C4H18Cl6Hg3N2O2S2 (space group P-1) / r2SCAN+rVV10 / C11: 38.1 GPa / C12: 18.7 GPa / C13: 23.6 GPa / C22: 36.9 GPa / C23: 15.2 GPa / C33: 42.4 GPa
Ag3Hf2F14 (space group P-1) / DFT-r2SCAN / C24: -5.8 GPa / C25: -2.2 GPa / C26: -19.0 GPa / C34: -13.7 GPa / C35: -16.0 GPa / C36: -1.6 GPa
Ba4CaB3N6 (space group No. 229) / DFT-r2SCAN / C11: 99.9 GPa / C12: 64.5 GPa / C44: 33.9 GPa
Ni7Pt3 (space group No. 12) / DFT-r2SCAN / C44: 123 GPa / C55: 75.2 GPa / C66: 107 GPa / C15: 15.3 GPa / C25: 0.2 GPa / C35: -25.6 GPa
Y2NiIn (space group No. 123) / DFT-r2SCAN / C11: 124 GPa / C12: 38.3 GPa / C13: 57.7 GPa / C33: 102 GPa / C44: 36.3 GPa / C66: 32.9 GPa
MnAu2(CN)8·8H2O (space group No. 2) / r2SCAN+rVV10 / C11: 19.4 GPa / C12: 11.6 GPa / C13: 15.5 GPa / C22: 23.4 GPa / C23: 16.6 GPa / C33: 66.9 GPa
K2La2O(BO3)2 (space group No. 14) / DFT-r2SCAN / C11: 134 GPa / C12: 61.7 GPa / C13: 53.3 GPa / C22: 144 GPa / C23: 53.3 GPa / C33: 117 GPa
La5IrIn2 (space group No. 55) / DFT-r2SCAN / C11: 43.8 GPa / C12: 38.8 GPa / C13: 38.8 GPa / C22: 64.9 GPa / C23: 38.9 GPa / C33: 78.2 GPa